crystal & functional & remark & result \\
\hline
Cmcm InVO4(010)/P-3m1 La2O3(0001) & r²SCAN+rVV10 with HSE06 band edges & - & valence band offset Ev(InVO4) − Ev(La2O3) -1.07 eV; conduction band offset Ec(InVO4) − Ec(La2O3) -1.69 eV \\
I4mm Pb2ZrTiO6(100) [perovskite (110)] on I-42m Cu2CdSiTe4(110) & r²SCAN+rVV10 with HSE06 band edges & - & valence band offset Ev(Pb2ZrTiO6) − Ev(Cu2CdSiTe4) -2.02 eV \\
I4/mcm SrS2(112)/P-4m2 Ga2AsP(001) [zincblende (100)] & r²SCAN+rVV10 with HSE06 band edges & - & valence band offset Ev(SrS2) − Ev(Ga2AsP) -0.372 eV; conduction band offset Ec(SrS2) − Ec(Ga2AsP) 0.244 eV \\
Pm-3m PbTiO3(100)/P4/nmm SnO(001) & r²SCAN+rVV10 with HSE06 band edges & - & valence band offset Ev(PbTiO3) − Ev(SnO) -1.15 eV; conduction band offset Ec(PbTiO3) − Ec(SnO) 1.32 eV \\
Fd-3m Ge(100)/I-42d ZnGeAs2(100), fit 2 & r²SCAN+rVV10 & this method missed its lab check & valence band offset Ev(Ge) − Ev(ZnGeAs2) 0.18 eV; conduction band offset Ec(Ge) − Ec(ZnGeAs2) -0.05 eV \\
Fm-3m AgCl(110)/Pbam Ca2SnO4(101) & r²SCAN+rVV10 with HSE06 band edges & - & valence band offset Ev(AgCl) − Ev(Ca2SnO4) 1.07 eV; conduction band offset Ec(AgCl) − Ec(Ca2SnO4) -1.05 eV \\
F-43m ScPtSb(110)/Fm-3m Xe(110) & r²SCAN+rVV10 with HSE06 band edges & - & valence band offset Ev(ScPtSb) − Ev(Xe) 5.08 eV; conduction band offset Ec(ScPtSb) − Ec(Xe) -1.11 eV \\
F-43m ZnSe(100)/Pnma CaZrO3(010), fit 3 & r²SCAN+rVV10 with HSE06 band edges & - & valence band offset Ev(ZnSe) − Ev(CaZrO3) 1.92 eV; conduction band offset Ec(ZnSe) − Ec(CaZrO3) -1.37 eV \\
Cmcm AgCuS(110)/R-3m NaYS2(10-14), fit 3 & r²SCAN+rVV10 with HSE06 band edges & - & valence band offset Ev(AgCuS) − Ev(NaYS2) 1.69 eV; conduction band offset Ec(AgCuS) − Ec(NaYS2) -0.358 eV \\
Pm-3m KMgF3(100)/Pm-3m BaSnO3(100), fit 4 & r²SCAN+rVV10 with HSE06 band edges & - & valence band offset Ev(KMgF3) − Ev(BaSnO3) -2.49 eV; conduction band offset Ec(KMgF3) − Ec(BaSnO3) 4.72 eV \\
I4/mmm KrF2(112)/P6_3/mmc WSe2(0001) & r²SCAN+rVV10 with HSE06 band edges & - & valence band offset Ev(KrF2) − Ev(WSe2) -4.24 eV; conduction band offset Ec(KrF2) − Ec(WSe2) -1.01 eV \\
P2_1/m HfSe3(10-1)/Cm ScAl3N4(010) [wurtzite (11-20)] & r²SCAN+rVV10 with HSE06 band edges & - & valence band offset Ev(HfSe3) − Ev(ScAl3N4) 1.92 eV; conduction band offset Ec(HfSe3) − Ec(ScAl3N4) -2.29 eV \\